Computed values

W3KTe3 [P63/m, no. 176] | r²SCAN+rVV10 | total spin moment per formula unit: 0.00 μB
Co5Ir2Ag3 [P3m1, no. 156] | DFT-PBEsol (remark: another spin order may be lower) | magnetic moment per formula unit: 8.30 μB
cubic Laves phase Mn2Zr | PW91 | magnetic moment per formula unit: 1.36 μB
PdSnTe [Pca21] | r²SCAN+rVV10 | magnetic moment: 0.00 μB/formula unit
MgB2C2 [Cmce, no. 64] | DFT-r2SCAN | total magnetic moment: 0.00 μB/formula unit
CoZr3 [Cmcm, no. 63] | DFT-r2SCAN | net magnetic moment: 0.00 μB per formula unit
Al4CaAs4S [Amm2, no. 38] | DFT-r2SCAN | net magnetisation per formula unit: 0.00 μ_B
In2SrAsP [Pnma, no. 62] | r²SCAN+rVV10 | total magnetization: 0.00 μB per formula unit
VRh5Al4 [P4/mmm] | DFT-r2SCAN | total magnetization: 0.00 μB per formula unit
Ba4ZrRu3O12 [R-3m] | DFT-r2SCAN (remark: the magnetic order is undecided) | magnetic moment: 0.00 μB per formula unit
AlTmSi [Cmcm, no. 63] | DFT-r2SCAN (remark: 4f moments left out) | total spin moment: 0.00 μB/formula unit
Re2Cd2O7 [Fd-3m, no. 227] | revTPSS | magnetic moment: 0.00 μB per formula unit